DFT results

When Ga5Ge3Te4 (Pmn21) is calculated with r2SCAN+rVV10, the unit cell volume is 658.1 Å³ and the number of atoms in the cell is 24.

When NbTiGe (niobium titanium germanide) (I4/mmm) is calculated with HSE06, the volume of the unit cell (Z = 4) is 194.5 Å³.

When MnFeO2(OH) (Cmc2_1) is calculated with r2SCAN+U+rVV10, the volume of the conventional unit cell is 699.1 Å³ and the number of atoms in the cell is 72.

When RhPtGe2 (rhodium platinum germanide) (Pmn2_1) is calculated with r2SCAN, the volume of the conventional unit cell (8 atoms) is 125.8 Å³.

When MgZr2N (P-3m1) is calculated with r2SCAN+rVV10, the conventional cell volume is 71.12 Å³ and the number of formula units Z is 1.

When Zr5Au4Al (P4/mmm) is calculated with r2SCAN, the cell volume V (10 atoms) is 194.6 Å³.

We ran optB88-vdW on Ta2O5 (tantalum oxide) (Cmmm) and found that its cell volume V is 196.6 Å³ and its number of atoms in the cell is 14.

We ran r2SCAN on K6TlF12 (R-3) and found that its unit-cell volume (hexagonal axes, Z = 3) is 1110 Å³ and its volume per atom is 19.48 Å³.

When Ba6ScPbO2 (barium scandium lead oxide) (Fm-3m) is calculated with vdW-DF, the cell volume (Z = 4) is 1416 Å³ and the volume per atom is 35.41 Å³.

When IrNi3B2 (iridium nickel boride) (C2/m) is calculated with r2SCAN, the conventional cell volume is 243.7 Å³ and the number of atoms in the cell is 24.

When ZrIBr (Pnma) is calculated with r2SCAN+rVV10, the volume of the unit cell is 347.0 Å³ and the number of atoms in the cell is 12.

When Y2Cu2In intermetallic (P4/mbm) is calculated with PET-MAD-S 1.6 (machine-learned potential), the conventional cell volume is 212.9 Å³ and the number of formula units Z is 2.

We ran r2SCAN on Tb(SeO3)Cl (Pnma) and found that its cell volume V (Z = 4) is 450.2 Å³.

When γ′-TaCo3 is calculated with r2SCAN, the conventional cell volume is 46.67 Å³ and the number of atoms in the cell is 4.

We ran r2SCAN on Mg3Cd2O5 (magnesium cadmium oxide) (P2_1/m) and found that its unit-cell volume is 878.4 Å³ and its number of formula units Z is 8.

When BaCuO2 (barium copper oxide) (Cmmm) is calculated with PBEsol, the unit-cell volume (Z = 4) is 237.9 Å³ and the volume per atom is 14.87 Å³.

When ZrCuAl intermetallic (P-62m) is calculated with HSE06, the cell volume V (Z = 3) is 149.4 Å³.

We ran MACE-MPA-0 (machine-learned potential) on NaBa2O6I (Fm-3m) and found that its unit cell volume (Z = 4) is 607.4 Å³.

When Ti8CdCu3 (C2/m) is calculated with PET-MAD-S 1.6 (machine-learned potential), the conventional cell volume (Z = 2) is 383.4 Å³.

We ran PBEsol on CaRuPtSi2 (calcium ruthenium platinum silicide) (I-4m2) and found that its cell volume V is 166.0 Å³ and its number of formula units Z is 2.

We ran MACE-MPA-0 (machine-learned potential) on BaNb2O6 (barium niobium oxide) (C2/m) and found that its conventional cell volume is 294.6 Å³ and its number of formula units Z is 2.

When TiMoN2 (P4/mmm) is calculated with LDA, the unit cell volume (Z = 1) is 37.58 Å³ and the volume per atom is 9.396 Å³.

When BaMgFe4O7 (Cc) is calculated with r2SCAN+U, the unit cell volume (52 atoms) is 670.8 Å³.

When ScHf4Rh5 intermetallic (P4/mmm) is calculated with r2SCAN, the unit cell volume is 171.4 Å³, the number of atoms in the cell is 10 and the volume per atom is 17.14 Å³.